Calculated properties

r²SCAN+rVV10 gives Ba2LaAlS5 in Cmc21 (at 300 K) a κ<sub>ph</sub> ∥ a of 3.9 W m-1 K-1, a lattice thermal conductivity along the b axis of 1.2 W m-1 K-1 and a LTC along the c-axis of 1.6 W m-1 K-1.
r2SCAN meta-GGA gives CrFe<sub>6</sub>Ge in No. 123 a real part of the dielectric function at 633 nm of -4.7 and an ε<sub>2</sub> at 633 nm of 38.
SevenNet-l3i5 (machine-learned potential) gives Mn<sub>3</sub>AlB<sub>4</sub> in No. 47 (+2% biaxial strain in the (001) plane) (remark: doubtful: it relaxed to a cell whose proportions differ from the given one's by over 8%) a mean atomic volume of 9 Å3/atom.
r²SCAN+rVV10 gives BaIn<sub>2</sub>Te<sub>4</sub> in No. 66 a m<sub>e</sub>* of 0.29 m₀.
r²SCAN+rVV10 predicts that CsGdZnS3 in Cmcm has a largest spin magnetic moment in an atom-centered sphere of 6.96 μ_B and an altermagnetic stabilisation energy, min E<sub>other</sub> − min E<sub>AM</sub> of -1.5 meV per magnetic atom.
r²SCAN+rVV10 predicts that Cs<sub>2</sub>AgPuCl<sub>6</sub> in No. 225 has a shortest Ag–Cl distance of 2.69 angstrom, a shortest Pu–Cl distance of 2.69 angstrom and a shortest Cs–Cl distance of 3.80 angstrom.
GGA-PBEsol predicts that Mn<sub>2</sub>Ga<sub>3</sub> in No. 164 (-3.6% biaxial strain in the (0001) plane) has a cell parameter a of 3.945 angstrom, a c lattice constant of 4.997 angstrom, a density ρ of 7.867 g/cm^3, a nearest-neighbor distance averaged over all atoms of 2.403 angstrom, a shortest Ga nearest-neighbour distance of 2.352 angstrom and a longest Ga–X distance (X = first-shell neighbor) of 2.961 angstrom.
HSE06 with spin–orbit coupling predicts that mobile electrons in Cu<sub>3</sub>TaSe<sub>2</sub>S<sub>2</sub> in No. 35 has a Seebeck coefficient S at T = 600 K and doping concentration 1e+18 cm⁻³ of -710 μV/K, a Seebeck coefficient S at T = 600 K and doping concentration 1e+19 cm⁻³ of -512 μV/K, a Seebeck coefficient S at T = 600 K and doping concentration 1e+20 cm⁻³ of -315 μV/K and a Seebeck coefficient S at T = 600 K and doping concentration 1e+21 cm⁻³ of -125 μV/K.
r²SCAN+rVV10 shifted to the HSE06 gap gives CdSe in R3m a theoretical absorption edge offset above E<sub>g</sub> of 0.03 eV, a direct absorption edge (α = 10 μm⁻¹) of 2.99 eV, an absorption coefficient at 589 nm from direct transitions of 5.4 per μm and an ideal solar cell efficiency for a 0.5 μm thick absorber with direct absorption only of 29.6 %.
r²SCAN+rVV10 and r²SCAN predicts that In<sub>2</sub>Te<sub>2</sub>S in No. 109 has a mean energy of the longitudinal polar phonons of 19 meV.
SevenNet-l3i5+D3(BJ) (machine-learned potential) gives ordered Al<sub>0.5</sub>Ga<sub>0.5</sub>OCl in No. 25 a minimum optical phonon frequency ω<sub>min</sub> at the Γ point (imaginary modes negative) of 105.1 cm^-1.
r2SCAN meta-GGA predicts that a V<sub>4</sub>SiSe<sub>4</sub>S<sub>4</sub>(210) slab in No. 216 (terminated by Se (out of VSe), with S (out of SeS<sub>2</sub>), V, SeS (out of SeS<sub>2</sub>), V (out of VSe) and Si beneath, from the bulk band edges) has a surface ionization potential (IP) of 5.3 eV.